When MgAg3 (I4/mmm) is calculated with LDA, the cell volume is 130.5 Å³ and the number of atoms in the cell is 8.